{"compound": "Ta5Nb", "space_group": "P4/mmm", "method": "MACE-MPA-0 (machine-learned potential)", "remark": "without LO-TO splitting", "highest optical phonon frequency at Γ [1/cm]": 178}
{"compound": "tetragonal BaCa2Mg2", "space_group": "#127", "method": "DFT-r2SCAN", "Drude plasma energy ħΩ_p [eV]": 3.08, "rms Fermi velocity ⟨v_F²⟩^(1/2) [×10⁵ m/s]": 3.83, "bulk resistivity × electron mean free path [×10⁻¹⁶ Ω m²]": 21.5, "minimum plasma energy ħω_p [eV]": 2.91, "ħω_p (max) [eV]": 3.39, "ρλ product along the best axis [×10⁻¹⁶ Ω m²]": 18.2}
{"compound": "MnFe4SiB2", "space_group": "I4/mcm", "method": "DFT-r2SCAN", "Vzz at the Si nucleus [×10²¹ V/m²]": 0.24, "Si quadrupolar asymmetry parameter ηQ": 0.00, "Vzz at the B nucleus [×10²¹ V/m²]": -0.28, "B quadrupolar asymmetry parameter ηQ": 0.76, "magnitude of e²qQ/h at the B site [MHz]": 0.277, "highest NQR transition frequency for B [MHz]": 0.151}
{"compound": "orthorhombic YAg5S4", "space_group": "#71", "method": "DFT-r2SCAN", "⟨V_Bader⟩(Ag) [Å3]": 20.6, "⟨V_Bader⟩(Y) [Å3]": 14.4, "⟨V_Bader⟩(S) [Å3]": 23.2}
{"compound": "Nb12InSb3", "space_group": "Pmmm", "method": "DFT-r2SCAN", "remark": "metallic, and in good metals electrons carry most of the heat", "Pugh's ratio B/G": 2.75, "vl [km s⁻¹]": 5.38, "transverse sound velocity [km s⁻¹]": 2.66, "mean sound speed [km s⁻¹]": 2.99, "Debye temperature [K]": 337, "minimum lattice thermal conductivity κ_min [W/mK]": 0.85}
{"compound": "tetragonal ScTi3Pd12", "space_group": "#123", "method": "DFT-r2SCAN", "elastic stiffness C11 [GPa]": 279, "elastic stiffness C12 [GPa]": 143, "elastic stiffness C13 [GPa]": 143, "elastic stiffness C33 [GPa]": 276, "elastic stiffness C44 [GPa]": 113, "elastic stiffness C66 [GPa]": 115}
{"compound": "monoclinic FeSiB", "space_group": "#12", "method": "DFT-r2SCAN", "shear modulus μ [GPa]": 156, "elastic modulus [GPa]": 376}
{"compound": "Sr3GeO", "space_group": "Pnma", "system": "at 300 K", "method": "r2SCAN+rVV10", "lattice thermal conductivity [W/mK]": 2.0, "isotope-pure lattice thermal conductivity (LTC) [W/mK]": 2.0, "lattice thermal conductivity at a grain size of 100 nm [W/mK]": 1.6, "phonon thermal diffusivity [mm²/s]": 1.3, "isochoric heat capacity per unit volume [MJ/(m³ K)]": 1.54, "heat-capacity-weighted anharmonic linewidth (% of frequency)": 2.7}
{"compound": "Zn4SeS3", "space_group": "R3m", "system": "Ni on Zn's site, site 3a at 0 0 0", "method": "r2SCAN with HSE06 band edges", "no. of unpaired electrons for defect charge +1": 3, "no. of unpaired electrons for defect charge 0": 2, "no. of unpaired electrons for defect charge -1": 1}
{"compound": "monoclinic Ni2InAlO5", "space_group": "#12", "method": "r2SCAN+U", "magnetic moment [μB/atom]": 0.00}
{"compound": "La2Au2Zn3", "space_group": "C2/m", "method": "DFT-r2SCAN", "bulk modulus B [GPa]": 75}
{"compound": "orthorhombic Sc2Te", "space_group": "#62", "method": "DFT-r2SCAN", "RMS atomic displacement (Sc, a axis, 298 K) [Å]": 0.091, "u_rms(Sc) along b at 298 K [Å]": 0.098, "Sc c-axis RMS displacement at 298 K [Å]": 0.087, "RMS atomic displacement (Te, a axis, 298 K) [Å]": 0.084, "u_rms(Te) along b at 298 K [Å]": 0.080, "Te c-axis RMS displacement at 298 K [Å]": 0.085}
{"compound": "orthorhombic LiCuVO4", "space_group": "#74", "method": "r2SCAN and HSE06", "centre of the most intense infrared absorption band [1/cm]": 631, "intensity of the strongest infrared line [km/mol]": 2111, "sum of infrared (IR) band intensities [km/mol]": 5463, "highest infrared-active longitudinal optical mode frequency [1/cm]": 963}
{"compound": "SrPt(PO4)2", "space_group": "C2/c", "method": "DFT-r2SCAN", "m*_DOS (electrons) [m_e]": 6.2, "Nc at 300 K [per cm³]": 3.9e+20, "energy separation to the next conduction band [eV]": 0.00, "mh* [m_e]": 3.6, "hole density-of-states effective mass [m_e]": 5.7, "effective DOS Nv (T = 300 K) [per cm³]": 3.4e+20}
{"compound": "cubic Co7NiSi16", "space_group": "#225", "system": "dilute limit of P doping", "method": "DFT-r2SCAN", "remark": "it replaces Si", "enthalpy of solution at saturation [eV]": 0.23, "volume change [Å³ per solute atom]": -1.1}
{"compound": "orthorhombic Sr3AlAs3", "space_group": "#64", "system": "point defect V_Al, at the allowed chemical potentials that minimize its formation energy", "method": "r2SCAN+rVV10 with HSE06 band edges", "remark": "further charges may be stable", "charge-state -3 formation energy (EF at the VB maximum) [eV]": 3.74}
{"compound": "non-crystalline Ge14As16Se70", "method": "r2SCAN+rVV10", "remark": "a learned potential made the glass", "high-frequency dielectric constant": 7.22, "zero-frequency dielectric constant": 11.3}
{"compound": "cubic LiMoOsAl", "space_group": "#216", "system": "+1.2% (001) biaxial strain", "method": "r2SCAN+SOC", "density of states within about 0.2 eV of the Fermi energy [states/eV per atom]": 0.106, "strain energy per atom [meV atom⁻¹]": 3.362, "avg. in-plane stress (+ = tension) [GPa]": 3.254}
{"compound": "DyVO4", "space_group": "I41/a", "system": "at 300 K", "method": "DFT-r2SCAN", "lattice thermal conductivity along the a axis within a single 100 nm grain [W/mK]": 4.8, "b-axis κph within one 100 nm crystallite [W/mK]": 4.8, "phonon thermal conductivity in the c direction inside one 100 nm grain [W/mK]": 4.0}
{"compound": "brownmillerite Sr2In2O5", "system": "uniaxial strain ∥ [001]: -1%", "method": "DFT-r2SCAN", "theoretical minimum direct energy gap [eV]": 1.431}
{"compound": "Z-phase TaCrN(101) slab", "space_group": "#129", "system": "thickness t = 11.1 Å", "method": "DFT-r2SCAN", "density of states within about 0.2 eV of the Fermi energy [states/eV per atom]": 0.459}
{"compound": "triclinic Li4Ni3Ti3Sn2O16", "space_group": "#1", "method": "r2SCAN+U", "E_above_hull [meV atom⁻¹]": 32, "D_calc [g/cm³]": 4.85, "ΔHf (incl. SOC) [eV per atom]": -2.243}
{"compound": "monoclinic Tl2AgInBr6", "space_group": "#14", "method": "r2SCAN+rVV10", "magnitude of e²qQ/h at the In site [MHz]": 23.3, "highest NQR transition frequency for In [MHz]": 3.79}
{"compound": "Ni2ZnSi2", "space_group": "P-3m1", "method": "DFT-r2SCAN", "mean atomic volume [Å^3/atom]": 12.5}
{"compound": "cubic AuMgCuZn", "space_group": "#216", "method": "PET-OMat-S (machine-learned potential)", "lowest zone-centre optic mode frequency (negative when imaginary) [1/cm]": 122.2}
{"compound": "RbSrVSe4", "space_group": "P21/m", "method": "r2SCAN+rVV10", "E_above_hull [meV atom⁻¹]": 0.0, "cohesive energy per atom [eV per atom]": 4.07, "D_calc [g/cm³]": 4.24}
{"compound": "hexagonal HfCu2", "space_group": "#191", "method": "DFT-HSE06", "lowest zone-centre optic mode frequency (negative when imaginary) [1/cm]": 112.8}
{"compound": "La2Si2O7(001) (P2_1/c)/TlI(111) (Cmcm) heterointerface", "method": "r2SCAN+rVV10 with HSE06 band edges", "valence band offset Ev(La2Si2O7) − Ev(TlI) [eV]": -1.85, "conduction band offset Ec(La2Si2O7) − Ec(TlI) [eV]": 2.84}
{"compound": "rhombohedral Cs2LiRh3F12", "space_group": "#166", "method": "DFT-r2SCAN", "ab-plane effective electron mass [m_e]": 4.5}
{"compound": "orthorhombic HoPdSn", "space_group": "#62", "method": "DFT-r2SCAN", "L* (CIELAB colour)": 72, "CIELAB a*": 4, "b* value": 8, "CIELAB chroma": 8}
{"compound": "ilmenite-type NaMnCl3", "method": "MACE-MPA-0 (machine-learned potential)", "lowest zone-centre optic mode frequency (negative when imaginary) [1/cm]": 69.54}
{"compound": "trigonal Ge3N4", "space_group": "#159", "system": "valence-band holes", "method": "r2SCAN with spin–orbit coupling", "Seebeck coefficient at 300 K and a carrier concentration of 1e+18 cm⁻³ [μV K⁻¹]": 663, "Seebeck coefficient at 300 K and a carrier concentration of 1e+19 cm⁻³ [μV K⁻¹]": 465, "Seebeck coefficient at 300 K and a carrier concentration of 1e+20 cm⁻³ [μV K⁻¹]": 265, "Seebeck coefficient at 300 K and a carrier concentration of 1e+21 cm⁻³ [μV K⁻¹]": 53}